We ran DFT (r2SCAN) on Ba2PbO3 (P-1) and found that its energy above hull (E_hull) is 42 meV per atom, its cohesive energy is 4.84 eV/atom, its density is 6.54 g cm⁻³ and its formation enthalpy with spin-orbit coupling is -2.248 eV/atom.
When Co3Si (P6_3/mmc) is calculated with DFT (r2SCAN), the 450 nm reflectance is 58 %, the 550 nm reflectance is 63 %, the 633 nm reflectance is 61 % and the 650 nm reflectance is 61 %.